{"formula": "cubic niobium dihydride", "sg": "Fm-3m, cubic", "case": "on the lattice of VH2", "xc": "GGA-PBEsol", "λ": 0.369, "electronic mean free path at room temperature [nm]": 12.25}
{"formula": "NbNi2Si2", "sg": "I4/mmm", "xc": "r²SCAN", "D_calc [g/cm3]": 6.93, "formation energy with respect to competing phases [meV per atom]": 43, "cohesive energy Ec [eV atom⁻¹]": 5.61, "DOS(EF) [per eV per atom]": 0.50}
{"formula": "cubic Mn4GeS8", "sg": "F-43m, cubic", "xc": "GGA-PBEsol", "D_calc [g/cm3]": 4.54, "DOS(EF) [per eV per atom]": 0.07}
{"formula": "hexagonal LiBaBi", "sg": "P63/mmc, hexagonal", "xc": "GGA-PBEsol", "bulk elastic modulus [GPa]": 30}